HfWTi₂O₈ (Cm) by DFT (PBEsol) → volume of the unit cell 305.9 Å³, number of atoms in the cell 24, volume per atom 12.75 Å³
stannite BeCu₂SnSe₄ by DFT (r2SCAN) → unit-cell volume 344.1 Å³, number of atoms in the cell 16, volume per atom 21.51 Å³
Li₄IrPt₃ (P6̄m2) by DFT (r2SCAN) → conventional cell volume 107.9 Å³, number of formula units Z 1, volume per atom 13.49 Å³
Sc₄Ni₂CuAg (R3̄m) by DFT (r2SCAN) → cell volume (hexagonal axes, 24 atoms) 407.5 Å³
In₃GaAs₂Sb₂ (Pmm2) by PET-MAD-S 1.6 (machine-learned potential) → cell volume 240.5 Å³, number of atoms in the cell 8, volume per atom 30.06 Å³
BaSr₁₂Ca₆ (R3̄) by DFT (r2SCAN) → unit-cell volume (hexagonal axes) 3004 Å³, number of atoms in the cell 57, volume per atom 52.70 Å³
WMoSi4 (C2/m) by PET-MAD-S 1.6 (machine-learned potential) → cell volume 159.6 Å³, number of atoms in the cell 12
C₁₂H₁₆CdN₂Te₈ (C2/m) by rVV10 → unit-cell volume (78 atoms) 1303 Å³, volume per atom 16.70 Å³
TiS2I2 (P-1) by r2SCAN+D3(BJ) → unit cell volume (Z = 2) 284.1 Å³
ordered Ge₀.₅Si₃.₅C (Imm2) by hybrid DFT (HSE06) → cell volume 313.4 Å³, number of atoms in the cell 20
IrCoNiAl (F4̄3m) by PET-OMat-S (machine-learned potential) → conventional cell volume 199.8 Å³, number of atoms in the cell 16, volume per atom 12.49 Å³
IrSiTe (Pbca) by r2SCAN+rVV10 → volume of the conventional unit cell 456.2 Å³, number of atoms in the cell 24, volume per atom 19.01 Å³
ZrNbW (Imma) by DFT (PBEsol) → cell volume V 225.8 Å³, number of formula units Z 4
PbLa₂TiO₆ (R3̄) by hybrid DFT (HSE06) → conventional cell volume (hexagonal axes, Z = 3) 448.8 Å³
GaGeSiP (R3m) by DFT (r2SCAN) → unit cell volume (hexagonal axes) 250.9 Å³, number of atoms in the cell 12
PtCoNi₂Si₂ (P4mm) by hybrid DFT (HSE06) → unit cell volume 70.35 Å³, number of formula units Z 1